With r2SCAN, we obtain for La2TiZnAs2O2 in P-4m2, #115 an absolute value of eQV_zz/h at the zinc nucleus of 8.75 MHz, a highest nuclear quadrupole resonance frequency of zinc of 2.63 MHz, an electric field gradient Vzz at As of 13.5 ×10²¹ V/m², an As-site field-gradient asymmetry parameter of 0.64, an absolute value of eQV_zz/h at the arsenic nucleus of 101 MHz and a highest nuclear quadrupole resonance frequency of arsenic of 54.0 MHz.
With r²SCAN+U+rVV10, we obtain for NH4VBr3 in P63 a computed energy gap of 3.17 eV.
Calculations on CoNi3 in Imm2 with r2SCAN yield a local magnetic moment on Co of 2.03 Bohr magnetons. Experiment gives CoNi3 (Fm-3m) an ordered moment of 1.9 μB (for Co, neutron diffraction).
With r2SCAN, we obtain for Ti3Te3S in P21/m a V/N of 22.5 Å³/atom.